| Crystal | System | Theory | Calculated min. direct gap [eV] | experimental value |
|---|---|---|---|---|
| ferroelectric orthorhombic hafnium dioxide | +1% uniaxial strain along [100], other dimensions held | CAM-B3LYP | 9.490 | unstrained HfO2 (phase not stated): smallest direct gap = 5.9 eV |